Computed values

AgCuHgGeTe4 [I-4, tetragonal], Sb incorporated on the Ge sublattice (SbGe), 1 out of 4
functional: r2SCAN+SOC
remark: doubtful: it includes the strain energy of another functional's geometry
ΔE_sub: 0.63 eV

MgCdSb2 [P212121, orthorhombic], temperature: 900, bands: hse06, carriers: holes, doping: 19
functional: strained cells' stresses (r2SCAN)
P-wave modulus M as provided to AMSET: 72 GPa

a-HfO2 with a crystalline TaZrC2 overlayer
functional: r2SCAN with HSE06 band edges
remark: a learned potential made the glass; doubtful
Schottky barrier to the valence band: 4.108 eV

Pd2Ge [Pnma], (210) surface
functional: r²SCAN
surface formation energy: 1.28 J m-2

YCu2Si2(101) [I4/mmm, tetragonal], a half layer of Y termination above Cu
functional: r²SCAN
outward relaxation of surface Y atoms relative to the slab center: -0.28 angstrom

RbTlZn2Br6 [C2/c]
functional: r2SCAN+rVV10
energy above the convex hull: 51 meV/atom
E_coh: 2.72 eV per atom
volumetric mass density: 4.26 g/cm^3
E_form (SOC): -1.153 eV per atom

SrRhAs2 [Imm2, orthorhombic]
functional: r²SCAN
ρλ figure of merit along the worst transport axis: 114 ×10⁻¹⁶ Ω m²

Ni3Pd [I4/mmm, tetragonal]
functional: r²SCAN
mean net atomic charge of Ni from Bader analysis: 0.13 e
mean net atomic charge of Pd from Bader analysis: -0.39 e

Li4NpO5 [I4/m]
functional: r2SCAN+rVV10
formation enthalpy: -2.65 eV per atom

Zr3TcHg2 [P4/mmm, tetragonal]
functional: r²SCAN
average volume per atom: 20.3 Å³/atom

MgLa2SiO6 [R-3, rhombohedral]
functional: MACE-MPA-0 (machine-learned potential)
lowest Γ-point phonon frequency excluding acoustic modes (imaginary reported as negative): 45.86 cm^-1

Ca3Tl3SeS2Cl3 [Cm, monoclinic], under uniaxial strain of +2% in the [100] direction, other dimensions fixed
functional: DD-r2SCANH
theoretical lowest direct band-gap energy E_dir: 4.287 eV

YPd2Ag3 [P6/mmm, hexagonal]
functional: r²SCAN
ħω_p: 5.14 eV
rms band velocity at the Fermi level: 7.36 ×10⁵ m/s
product of electrical resistivity ρ and carrier mean free path λ: 14.4 ×10⁻¹⁶ Ω m²
smallest principal plasma frequency: 4.44 eV
maximum plasma energy ħω_p: 6.31 eV
electrical resistivity times electron mean free path (ρ·λ) for transport along the best axis: 10.1 ×10⁻¹⁶ Ω m²

LaPt2Sb2 [P21/m, monoclinic]
functional: r²SCAN
stiffness matrix element C11: 149 GPa
stiffness matrix element C12: 98.4 GPa
stiffness matrix element C13: 99.5 GPa
stiffness matrix element C22: 149 GPa
stiffness matrix element C23: 92.9 GPa
stiffness matrix element C33: 153 GPa

PbP7 [P21/c, monoclinic]
functional: HSE06+SOC
intrinsic σ/τ at 600 K: 6.2e-05 ×10¹⁸ per Ω m s
intrinsic σ/τ at 900 K: 0.0057 ×10¹⁸ per Ω m s

Mg4IrNiIn2 [P-6m2, hexagonal]
functional: MACE-MPA-0 (machine-learned potential)
lowest Γ-point phonon frequency excluding acoustic modes (imaginary reported as negative): 57.47 cm^-1

D022 VNi3 [I4/mmm, tetragonal]
functional: MEAM (force field)
lowest Γ-point phonon frequency excluding acoustic modes (imaginary reported as negative): 128.6 cm^-1

NdPt2B [P6222, hexagonal]
functional: r²SCAN
density of states at the Fermi level with spin-orbit coupling: 0.24 per eV per atom

K2Mn(SO4)2·2H2O [P-1, triclinic]
functional: HSE06+D3
remark: D3 may have made this false
theoretical E_g (direct): 6.06 eV

BaGd2PtO5 [P4/mbm, tetragonal], evaluated at temperature T = 600 K
functional: r²SCAN
lattice thermal conductivity along the a axis within a single 100 nm grain: 1.5 W/m·K
lattice thermal conductivity along the b axis within a single 100 nm grain: 1.5 W/m·K
κ_L ∥ c (within one 100 nm grain): 2.0 W/m·K

Ti2VMo3 [Cmmm]
functional: r²SCAN
Im ε_inter at ħω = 0.5 eV: 102
Im ε_inter at ħω = 0.75 eV: 41
Im ε_inter at ħω = 1 eV: 25
Im ε_inter at ħω = 1.25 eV: 25
Im ε_inter at ħω = 1.5 eV: 20
Im ε_inter at ħω = 2 eV: 23

RbLiPuCl6 [P-31c, trigonal]
functional: HSE
theoretical band-gap energy: 2.91 eV

Cs3LiV2Cl9 [C2/m, monoclinic]
functional: r2SCAN+U+rVV10
magnetic moment per atom: 0.00 μB/atom

InP, N–Mg defect pair (NP–MgIn)
functional: r²SCAN
binding energy for (Mg(In)–N(P)) (q = -1) from Mg(In) (q = -1) + N(P) (q = 0) (positive means attraction): 0.37 eV

Hf6AlBi2 [P-62m, hexagonal]
functional: r²SCAN
Im ε_inter at ħω = 0.5 eV: 23
Im ε_inter at ħω = 0.75 eV: 27
Im ε_inter at ħω = 1 eV: 35
Im ε_inter at ħω = 1.25 eV: 35
Im ε_inter at ħω = 1.5 eV: 27
Im ε_inter at ħω = 2 eV: 26

GaAl3Sb4 [Pmn21]
functional: HSE06+D3
theoretical E_g (direct): 1.46 eV
theoretical band gap in the presence of spin-orbit coupling: 1.11 eV
volumetric mass density: 4.72 g/cm^3
energy above the lowest-energy combination of other phases: 13 meV/atom

CuScHfS4 [Imma, orthorhombic], Nb incorporated on the Hf sublattice (NbHf)
functional: r2SCAN with HSE06 band edges
FWHM at 300 K of the luminescence from hole capture by a centre of charge 0: 0.26 eV

film of hexagonal Ti2AlC(0001) on rhombohedral HgIn(10-14)
functional: r2SCAN+rVV10
interface separation energy: 3.08 J m-2
shortest interatomic distance across the interface: 2.84 angstrom
contact potential difference Φ(Ti2AlC) − Φ(HgIn): 0.59 eV

CuF3 [P6322, hexagonal], evaluated at temperature T = 600 K
functional: r²SCAN
median mean free path of heat-carrying phonons: 16 nm
median phonon group velocity (heat-carrying modes): 3.0 km s⁻¹
median τ of heat-carrying phonons: 4.9 ps

film of cubic YIr2(100) on hexagonal AuSn(0001)
functional: r2SCAN+rVV10
interface separation energy: 3.25 J m-2
shortest interatomic distance across the interface: 2.59 angstrom
contact potential difference Φ(YIr2) − Φ(AuSn): -0.651 eV

Y3Zr2Zn3 [Immm, orthorhombic]
functional: r²SCAN
electron occupation of the 4d subshell per yttrium atom: 2.5
yttrium 4d band centre (filled states only, Fermi level at zero): -1.69 eV
electron occupation of the 4d subshell per zirconium atom: 3.2
zirconium 4d band centre (filled states only, Fermi level at zero): -1.36 eV
electron occupation of the 3d subshell per zinc atom: 9.9
zinc 3d band centre (filled states only, Fermi level at zero): -7.25 eV

Ba2AuAs [Fm-3m, cubic]
functional: GGA-PBEsol
average volume per atom: 30.3 Å³/atom